r2SCAN+U run on BiCuTeO6 (P2/c) finished: mean Bader basin volume V_Bader of Cu = 12.6 Å3, mean Bader basin volume V_Bader of Bi = 15.8 Å3, mean Bader basin volume V_Bader of Te = 8.7 Å3, mean Bader basin volume V_Bader of O = 14.5 Å3
r2SCAN run on LiBa2Pb6 (Fm-3m) finished: electric field gradient (EFG) Vzz at lithium nuclei = 0.00 ×10²¹ V/m², electric field gradient (EFG) Vzz at barium nuclei = 0.00 ×10²¹ V/m², electric field gradient (EFG) Vzz at lead nuclei = 10.2 ×10²¹ V/m², electric field gradient asymmetry η at the lead nucleus = 0.00
r2SCAN run on Rb3VO(CO3)(O2)2 (Cm) finished: rubidium 4p occupation number per atom = 6.0, barycentre of the filled part of the Rb 4p band referenced to the valence band edge Ev = -9.62 eV, vanadium 3d occupation number per atom = 2.9, barycentre of the filled part of the V 3d band referenced to the valence band edge Ev = -3.53 eV, carbon 2p occupation number per atom = 1.4, barycentre of the filled part of the C 2p band referenced to the valence band edge Ev = -6.30 eV
HSE06 run on C10H8N6Se2Zn (Cmce), (130)-oriented surface, terminated by H over HSe, 2 C (out of C4H2N), N, C, CH (out of C4H2N), H, N, Zn, HSe, C3HN (out of C4H2N), N, C, N, C3H2N (out of C4H2N), Se (out of HSe), H, N, Zn, N and HSe, from the bulk band edges finished: E_vac − E_CBM = 3.31 eV